Calculated properties

Q: What does r2SCAN meta-GGA give for cubic Pb2K2O3 in I213, No. 199 (remark: signs depend on the cell's orientation)?
A: The Pockels coefficient (r41) is 0.53 pm/V.